DFT results

formula, symmetry, method, conventional cell volume (Z = 2) [Å³], volume per atom [Å³]
Ga3Al2N2P3, "Cm, No. 8", HSE, 320.7, 16.04